Ag2BaSn (R-3m, No. 166) by DFT-r2SCAN => average Bader charge of Ba 1.29 e, average Bader charge of Ag -0.45 e, average Bader charge of Sn -0.40 e